formula, symmetry, case, functional, remark, result
La₂Zn₄AlGe₃, P4̄m2, -, r2SCAN, -, "L* 79; CIELAB red-green coordinate a* 0.00; b* value -1; CIE 1976 a,b chroma 1"
Cs₂VH₄F₁₀, P2₁/c, -, r2SCAN+U shifted to the HSE06 gap, -, static refractive index n(0) 1.45; optical dielectric constant 2.12; real part of the complex refractive index at 589 nm 1.47; birefringence Δn at long wavelengths 0.059; refractive-index anisotropy at 589 nm 0.062; Abbe value 63
TlMgVCl₆, C2/c, -, r2SCAN+U+rVV10 shifted to the HSE06 gap, -, "calculated offset of the absorption onset above the band gap 0.24 eV; E_onset (direct absorption, α = 10/μm) 4.55 eV; α_dir(589 nm) 0.00 per μm; maximum theoretical PV efficiency for a 0.5-micrometer-thick absorber (direct absorption only) 5.2 %"
stibnite antimony trisulfide, Pnma, -, B3LYP, without LO-TO splitting, maximum zone-center phonon frequency (no LO-TO splitting) 353 cm-1
La3SiN, Pnma, -, r2SCAN+rVV10, -, Fermi-level DOS projected onto La 5d orbitals (per eV per La atom) 1.11; Fermi-level DOS projected onto La 4f orbitals (per eV per La atom) 0.095; Fermi-level DOS projected onto Si 3p orbitals (per eV per Si atom) 0.21; Fermi-level DOS projected onto N 2p orbitals (per eV per N atom) 0.053
Na2BaO, P4/nmm, (001) surface, r2SCAN, -, surface energy γ 0.17 J/m²
Y₂NiTe, R3m, -, r2SCAN+rVV10, -, "unscreened Drude ħω_p 2.30 eV; minimum principal-axis bare plasma energy ħω_p,min 2.19 eV; position of the lowest plasmon resonance 14.23 eV; αs (opaque sample) 54 %; fraction of daylight transmitted by a 10-nm-thick film 42 %; spectral extent of optical hyperbolicity 0.00 eV"
Sn₄GeSe₅, I4, n-type carriers, r2SCAN with spin–orbit coupling, "The undoped crystal's own electrons and holes change the coefficient by 10 μV/K or more up to 10¹⁹ per cm³ at 600 K and up to 10²⁰ at 900 K, and the second set's often at heavier doping and lower temperature too. Those values hang on the gap, and on giving electrons and holes the same relaxation time. r2SCAN usually makes a gap too narrow. HSE06 gives these bands a gap of 0.34 eV", maximum PF/τ at 600 K with a Seebeck coefficient of at least 100 μV/K in magnitude 36 ×10¹⁰ W/(m K² s)